Computed values

## ScZrN2 (space group R-3m)
r²SCAN results
crystal density: 5.82 g/cc
E_coh per atom: 6.92 eV per atom
density of states at the Fermi level: 0.24 per eV per atom

## orthorhombic barium monoferrite (BaFe2O4) (space group Cmc2_1, orthorhombic)
r2SCAN+U results
crystal density: 4.77 g/cc
energy relative to competing phases: -25 meV/atom
measured: density 4.806 g/cm³ (orthorhombic, X-ray density, XRD Rietveld refinement)

## orthorhombic Al3La2Si (space group Pmm2, orthorhombic)
r²SCAN results
crystal density: 4.39 g/cc
energy relative to competing phases: 8 meV/atom
E_coh per atom: 4.52 eV per atom
density of states at the Fermi level: 0.39 per eV per atom

## monoclinic H6SiSr (space group C2/c, monoclinic)
GGA-PBE results
crystal density: 2.56 g/cc
energy relative to competing phases: -2 meV/atom
E_coh per atom: 2.68 eV per atom

## tetragonal As3KMn4 (space group P4/mmm, tetragonal)
r²SCAN results
crystal density: 4.56 g/cc
energy relative to competing phases: -43 meV/atom
E_coh per atom: 3.36 eV per atom

## enargite-type copper thiophosphate
r2SCAN+D3 results
crystal density: 4.32 g/cc
energy relative to competing phases: -86 meV/atom

## hexagonal K6PdTe2 (space group P-6, hexagonal)
r2SCAN+rVV10 results
crystal density: 2.89 g/cc
energy relative to competing phases: 55 meV/atom
E_coh per atom: 2.42 eV per atom

## monoclinic BiLi3O4 (space group P2/c, monoclinic)
GGA-PBE results
crystal density: 5.73 g/cc
energy relative to competing phases: -30 meV/atom
E_coh per atom: 4.01 eV per atom

## CsLi2F3 (space group P4/mmm)
r²SCAN results
crystal density: 4.06 g/cc
energy relative to competing phases: 60 meV/atom
E_coh per atom: 4.09 eV per atom

## EuGe2-type barium disilicide
r2SCAN+rVV10 results
crystal density: 4.25 g/cc
energy relative to competing phases: 12 meV/atom
E_coh per atom: 4.41 eV per atom
density of states at the Fermi level: 0.28 per eV per atom
measured: density 4.26 g/cm³ (high-pressure form, EuGe2 type)

## trigonal Ag2CoO2 (space group P-3m1, trigonal)
r²SCAN results
crystal density: 8.37 g/cc
energy relative to competing phases: 9 meV/atom
E_coh per atom: 4.02 eV per atom
density of states at the Fermi level: 0.30 per eV per atom

## hexagonal Dy2Ge3Mg3 (space group P6_3/mmc, hexagonal)
r²SCAN results
crystal density: 5.70 g/cc
energy relative to competing phases: 40 meV/atom
density of states at the Fermi level: 0.11 per eV per atom

## trigonal Te2Tl (space group P-3m1, trigonal)
r2SCAN+rVV10 results
crystal density: 8.15 g/cc
energy relative to competing phases: 174 meV/atom
E_coh per atom: 2.47 eV per atom
density of states at the Fermi level: 0.59 per eV per atom

## Sc2HfSe4 (space group Cmmm)
r²SCAN results
crystal density: 6.16 g/cc
energy relative to competing phases: 20 meV/atom
E_coh per atom: 5.27 eV per atom
density of states at the Fermi level: 0.47 per eV per atom

## ThAu2Al2 (space group P4/nmm)
r²SCAN results
crystal density: 11.22 g/cc
energy relative to competing phases: -78 meV/atom
E_coh per atom: 4.77 eV per atom
density of states at the Fermi level: 0.36 per eV per atom

## CaMnSn (space group P4/nmm)
r2SCAN+rVV10 results
crystal density: 4.77 g/cc
energy relative to competing phases: -37 meV/atom
E_coh per atom: 3.60 eV per atom